When Rb3AuCl2 [No. 139] is calculated with r2SCAN+rVV10 shifted to the HSE06 gap, the real part of the refractive index at 589 nm with the electric field perpendicular to c is 1.87 and the real part of the refractive index for E ∥ c at 589 nm is 1.81. When CsScSe2 [No. 166] is calculated with r2SCAN+rVV10, the E_above_hull is 0.0 meV per atom, the cohesive energy per atom is 4.46 eV per atom and the crystallographic density Dx is 4.85 g/cc. We ran hybrid DFT (HSE06) on KSrTaS4 [No. 11] and found that its calculated minimum direct energy gap is 3.39 eV, its calculated fundamental gap including spin–orbit effects is 3.39 eV and its calculated Eg^dir (with SOC) is 3.39 eV. When La3Ni [No. 63] is calculated with DFT (r2SCAN), the μ_0M_s is 0.006 T and the spin polarization P at the Fermi energy is -10 %. We ran DFT (r2SCAN) on Nb5V2 [No. 139] and found that its V/N is 17.0 Å³ per atom. When Pm replacing Cu in wurtzite-stannite copper zinc germanium sulfide is calculated with hybrid DFT (HSE06) (remark: further charges may be stable; 4f levels left out), the (+2/0) level relative to the valence band maximum is 1.00 eV and the (+2/0) level's depth below the conduction band minimum is 0.77 eV. We ran hybrid DFT (HSE06) on a (110) slab of MgCdZn2S4 [No. 121] (terminated by MgCdS2 over Zn2S2, from the bulk band edges) and found that its valence band maximum below the vacuum level is 6.62 eV. When Zn4Ta2O9 [P-1] is calculated with DFT (r2SCAN), the density of states effective mass for electrons is 4.3 m0, the electron effective density of states (Nc) at room temperature is 2.2e+20 cm^-3, the energy separation to the next conduction band is 0.16 eV, the valence-band hole effective mass is 3.1 m0, the hole DOS mass mdh is 3.7 m0 and the effective density of states in the valence band at room temperature is 1.8e+20 cm^-3. We ran r2SCAN with HSE06 band edges on F on S's site in Cu2HgSnSeS3 [Cm] (site 2a at 0.89 0 0.77, in the growth that favours it most) (remark: further charges may be stable) and found that its energy of defect formation with the Fermi level at the gap centre is 0.92 eV. When Sr4BiNTe [No. 107] is calculated with r2SCAN and r2SCAN+rVV10 (remark: signs depend on the cell's orientation), the r13 (electronic contribution) is -1.05 pm/V, the r33 (electronic contribution) is -1.15 pm/V and the r51 (electronic contribution) is -1.14 pm/V. When a (010) slab of BeAl2SiN4 [No. 7] is calculated with r2SCAN+rVV10, the valence band maximum below the vacuum level is 5.78 eV. When a sheet of Mo2SSe2Te [Cm] (2 layers) is calculated with MGGAC, the calculated band gap is 1.26 eV. When Al2SiO5 [No. 58] is calculated with DFT (r2SCAN), the O rms displacement ⟨u²⟩^(1/2) per Cartesian component at 0 K is 5.1 pm, the O rms displacement ⟨u²⟩^(1/2) per Cartesian component at room temperature is 6.9 pm, the Al rms displacement ⟨u²⟩^(1/2) per Cartesian component at 0 K is 4.3 pm, the Al rms displacement ⟨u²⟩^(1/2) per Cartesian component at room temperature is 6.1 pm, the Si rms displacement ⟨u²⟩^(1/2) per Cartesian component at 0 K is 3.8 pm and the Si rms displacement ⟨u²⟩^(1/2) per Cartesian component at room temperature is 5.4 pm. We ran DFT (r2SCAN) on HAlSeO5 [C2/c] and found that its mean bond length at the Se site for 4-fold coordination is 1.643 Å. When VInF3 [No. 221] is calculated with r2SCAN+rVV10, the largest local magnetic moment (spin contribution) is 2.668 μ_B. We ran DFT (r2SCAN) on La6Ni4RuAl3Sn [P-6m2] and found that its ε′(633 nm) is -1.2 and its ε2 at 633 nm is 21. When Au3In4Bi3 [No. 156] is calculated with hybrid DFT (HSE06), the calculated band gap is 0.00 eV. We ran hybrid DFT (HSE06) on a (110) slab of Co2NiCu2 [No. 107] (5.2 Å film) (remark: doubtful: the cells may be in different spin or electronic states, so their differences needn't come from the stated change) and found that its average DOS within approximately ±0.2 eV of the Fermi level is 0.242 states/eV per atom, its degree of spin polarisation around EF is -6.92 % and its largest local magnetic moment (spin contribution) is 2.175 μ_B. We ran DFT (r2SCAN) on La2Zr2O5S2 [No. 139] and found that its calculated Kane parameter Ep for the transition across the lowest direct bandgap is 0.00 eV. We ran vdW-DF2 on MgYCuP2 [No. 156] and found that its hole eff. mass (directional harmonic avg.) is 0.284 m0. We ran DFT (r2SCAN) on TiNb2C3 [No. 12] and found that its DOS at EF is 0.31 per eV per atom. When Li2PbNpCl8 [No. 2] is calculated with hybrid DFT (HSE06), the calculated band gap is 2.93 eV. We ran DFT (r2SCAN) on AuHfN [R-3m] and found that its asymmetry parameter of the electric field gradient at Hf is 0.00, its electric field gradient (EFG) Vzz at nitrogen nuclei is 0.33 ×10²¹ V/m² and its asymmetry parameter of the electric field gradient at N is 0.00. We ran r2SCAN with HSE06 band edges on the F self-interstitial in CaSnF6 [No. 225] (in the growth that favours it most) and found that its formation energy at the VBM for charge state 0 is 1.79 eV and its formation energy at the VBM for charge state -1 is 4.76 eV. We ran DFT (r2SCAN) on CaSc6Se8 [Fm-3m] and found that its imaginary part of the interband dielectric function at 3 eV is 7.3 and its imaginary part of the interband dielectric function at 5 eV is 6.7. We ran r2SCAN+U on AgCu2MgO2(SeO4)2 [No. 1] and found that its E_above_hull is 121 meV per atom and its crystallographic density Dx is 4.48 g/cc. When Al vacancy in La3ZnAlS7 [P63] is calculated with r2SCAN with HSE06 band edges (remark: further charges may be stable), the (−1/−3) level relative to the valence band maximum is 1.67 eV and the (−1/−3) level's depth below the conduction band minimum is 1.64 eV. We ran r2SCAN+rVV10 on Co2GeTa4Se12 [No. 12] and found that its 3d-projected local density of states at the Fermi level per eV per cobalt atom is 0.12, its 4s-projected local density of states at the Fermi level per eV per germanium atom is 0.21, its 4p-projected local density of states at the Fermi level per eV per germanium atom is 0.094, its 5d-projected local density of states at the Fermi level per eV per tantalum atom is 0.22 and its 4p-projected local density of states at the Fermi level per eV per selenium atom is 0.075. We ran DFT (r2SCAN) on Heusler Co2FeGa and found that its 4p orbital population per Ga atom (occupied states) is 2.8 and its centroid of the occupied Ga 4p PDOS (EF = 0) is -3.99 eV. When Li4CrO5 [No. 2] is calculated with DFT (r2SCAN), the magnetic moment per atom is 0.00 μB/atom. When TiTa2Sn [No. 63] is calculated with DFT (r2SCAN), the mean Bader charge on titanium atoms is 1.12 e, the mean Bader charge on tantalum atoms is 0.08 e and the mean Bader charge on tin atoms is -1.28 e. When Al4PAs2Sb [I-42m] is calculated with DFT-PBEsol, the calculated band gap is 1.08 eV.